HSE06 predicts that the (0 0 1) facet of anglesite (PbSO₄) (space group Pnma, no. 62) (outermost layer O, subsurface O and Pb, from the bulk band edges) has a surface electron affinity of 2.81 eV.
PBEsol predicts that ScCuOS (1 0 0) (space group P4/nmm, no. 129) (10.8 Å film) (remark: doubtful: the cells may differ in a second way, such as a distortion that only some of them made, so their differences needn't come from the stated change) has a surface electron affinity of 2.72 eV.